Simulation summary

We ran r2SCAN on G-phase V6Ni16Si7 and found that its mean atoms-in-molecules (AIM) charge on V is 1.08 e, its mean atoms-in-molecules (AIM) charge on Ni is -0.59 e and its mean atoms-in-molecules (AIM) charge on Si is 0.42 e. We ran r2SCAN on MgAlGe [Pnma] and found that its mean atoms-in-molecules (AIM) charge on Mg is 1.56 e, its mean atoms-in-molecules (AIM) charge on Al is 1.06 e and its mean atoms-in-molecules (AIM) charge on Ge is -2.63 e. When NiAuSn2 [Pmmn] is calculated with r2SCAN, the mean atoms-in-molecules (AIM) charge on Ni is -0.36 e, the mean atoms-in-molecules (AIM) charge on Au is -0.71 e and the mean atoms-in-molecules (AIM) charge on Sn is 0.53 e. When Zr3Ni6Si5 [Pmmn] is calculated with r2SCAN, the mean atoms-in-molecules (AIM) charge on Zr is 1.68 e, the mean atoms-in-molecules (AIM) charge on Ni is -0.60 e and the mean atoms-in-molecules (AIM) charge on Si is -0.28 e. When TiFeAl [Pnma] is calculated with r2SCAN, the mean atoms-in-molecules (AIM) charge on Ti is 1.07 e, the mean atoms-in-molecules (AIM) charge on Fe is -1.74 e and the mean atoms-in-molecules (AIM) charge on Al is 0.68 e. When KNaFeSi4O10 [P-1] is calculated with r²SCAN+U, the mean atoms-in-molecules (AIM) charge on K is 0.89 e, the mean atoms-in-molecules (AIM) charge on Na is 0.90 e, the mean atoms-in-molecules (AIM) charge on Fe is 1.49 e, the mean atoms-in-molecules (AIM) charge on Si is 3.33 e and the mean atoms-in-molecules (AIM) charge on O is -1.66 e. We ran r2SCAN on Sc2RhSi2 [C2/m] and found that its mean atoms-in-molecules (AIM) charge on Sc is 1.55 e, its mean atoms-in-molecules (AIM) charge on Rh is -1.44 e and its mean atoms-in-molecules (AIM) charge on Si is -0.83 e. We ran r²SCAN+rVV10 on Cs2MgU2Se6 [C2/m] and found that its mean atoms-in-molecules (AIM) charge on Cs is 0.80 e, its mean atoms-in-molecules (AIM) charge on Mg is 1.69 e, its mean atoms-in-molecules (AIM) charge on U is 1.97 e and its mean atoms-in-molecules (AIM) charge on Se is -1.21 e. When NbNi9Ga2 [P4/mmm] is calculated with r2SCAN, the mean atoms-in-molecules (AIM) charge on Nb is 1.28 e, the mean atoms-in-molecules (AIM) charge on Ni is -0.24 e and the mean atoms-in-molecules (AIM) charge on Ga is 0.44 e. When Co3PdPt4 [Cmmm] is calculated with r2SCAN, the mean atoms-in-molecules (AIM) charge on Co is 0.64 e, the mean atoms-in-molecules (AIM) charge on Pd is -0.03 e and the mean atoms-in-molecules (AIM) charge on Pt is -0.47 e. We ran r²SCAN+rVV10 on C11H11NO6 [P-1] and found that its mean atoms-in-molecules (AIM) charge on C is 0.33 e, its mean atoms-in-molecules (AIM) charge on H is 0.18 e, its mean atoms-in-molecules (AIM) charge on O is -0.99 e and its mean atoms-in-molecules (AIM) charge on N is 0.35 e. We ran r2SCAN on Sc3PbC [Pm-3m] and found that its mean atoms-in-molecules (AIM) charge on Sc is 1.52 e, its mean atoms-in-molecules (AIM) charge on Pb is -2.16 e and its mean atoms-in-molecules (AIM) charge on C is -2.41 e. We ran r2SCAN on Fe2Co [Cmmm] and found that its mean atoms-in-molecules (AIM) charge on Fe is 0.10 e and its mean atoms-in-molecules (AIM) charge on Co is -0.19 e. We ran r2SCAN on Cs3RbRe2O8 [C2/m] and found that its mean atoms-in-molecules (AIM) charge on Cs is 0.89 e, its mean atoms-in-molecules (AIM) charge on Rb is 0.88 e, its mean atoms-in-molecules (AIM) charge on Re is 2.57 e and its mean atoms-in-molecules (AIM) charge on O is -1.09 e. We ran r²SCAN+rVV10 on CsTlHI3 [Cmcm] and found that its mean atoms-in-molecules (AIM) charge on Cs is 0.82 e, its mean atoms-in-molecules (AIM) charge on Tl is 0.60 e, its mean atoms-in-molecules (AIM) charge on H is 0.10 e and its mean atoms-in-molecules (AIM) charge on I is -0.51 e.